Calculated properties

Task: estimate the Boltzmann equation in the hybrid HSE06 result for Os2Ga5Al in Cmm2 (temperature: 300).
Answer: mean lattice thermal conductivity in HSE06 at 300 K 6.73 W/(m K), lattice thermal conductivity in its worst direction at 300 K by the Boltzmann equation in HSE06 5.66 W/(m K), ratio of the best direction's lattice thermal conductivity to the worst's at 300 K by the Boltzmann equation in HSE06 1.32, mean width of the phonons, as a share of their frequency, in HSE06 at 300 K 1.0 % and share of the lattice thermal conductivity that is tunnelling between modes at 300 K by the Boltzmann equation in HSE06 3.58 %

Q: What does Boltzmann equation in the hybrid HSE06 give for LiCo4GaO8 in F-43m (temperature: 300)?
A: The mean lattice thermal conductivity in HSE06 at 300 K is 80.9 W/(m K), the lattice thermal conductivity in its worst direction at 300 K by the Boltzmann equation in HSE06 is 80.95 W/(m K), the ratio of the best direction's lattice thermal conductivity to the worst's at 300 K by the Boltzmann equation in HSE06 is 1.00, the mean width of the phonons, as a share of their frequency, at 300 K by the Boltzmann equation in HSE06 is 0.28 % and the share of the lattice thermal conductivity that is tunnelling between modes at 300 K by the Boltzmann equation in HSE06 is 0.56 %.